First-principles data

According to HSE, Sc2TiAlO in P4/mmm has a cell volume V (5 atoms) of 78.26 Å³.
At the PET-OMAD-S (machine-learned potential) level, tetragonal ZnZrBi in P4/nmm shows a unit cell volume (6 atoms) of 132.2 Å³.